Computed values

Within DFT-r2SCAN, ordered Cs₀.₇₅Rb₀.₂₅O₂ (space group C2) is found to have a formation energy from the elements of -0.8 eV/atom.

Within DFT-r2SCAN, UFe₂B₆ (space group Immm) is found to have a formation energy from the elements of -0.4 eV/atom.